formula  space group  theory  result
Th<sub>2</sub>Se<sub>2</sub>S  R-3m, no. 166  rev-vdW-DF2  cell volume V (hexagonal axes, Z = 3) 426.9 Å³; volume per atom 28.46 Å³
Dy<sub>15</sub>AsO<sub>24</sub>  P1, no. 1  DFT-r2SCAN  cell volume 597.2 Å³; number of formula units Z 1
LiBiIn<sub>2</sub>O<sub>6</sub>  R3, no. 146  DFT-r2SCAN  cell volume V (hexagonal axes) 378.3 Å³; number of formula units Z 3
Rb<sub>2</sub>TiSiO<sub>5</sub>  Cm, no. 8  DFT-r2SCAN  unit cell volume 676.4 Å³; number of formula units Z 4
HfCo<sub>2</sub>NiSi<sub>5</sub>  P3m1, no. 156  GFN1-xTB (tight binding)  unit cell volume 138.8 Å³; number of atoms in the cell 9
rock-salt NaCl  Fm-3m  CHGNet 0.3.0+D3(BJ) (machine-learned potential)  cell volume V (Z = 4) 172.6 Å³
YSc<sub>3</sub>Ni<sub>4</sub>  R-3m, no. 166  DFT-r2SCAN  cell volume V (hexagonal axes, Z = 3) 398.4 Å³; volume per atom 16.60 Å³
L12 Pt<sub>3</sub>Pb  -  PET-OMAD-S (machine-learned potential)  unit cell volume 67.38 Å³; number of atoms in the cell 4
chalcopyrite CuBS<sub>2</sub>  -  r2SCAN+rVV10  unit cell volume 222.9 Å³; number of formula units Z 4
Ni3C  R-3c  MS-B86bl  unit cell volume (hexagonal axes, Z = 6) 230.9 Å³
As<sub>4</sub>N<sub>6</sub>O  Pnnm, no. 58  DFT-r2SCAN  cell volume V (Z = 2) 350.9 Å³
C<sub>20</sub>H<sub>40</sub>CuN<sub>6</sub>O<sub>8</sub>  P-1, no. 2  r2SCAN+rVV10  unit cell volume 604.5 Å³; number of atoms in the cell 75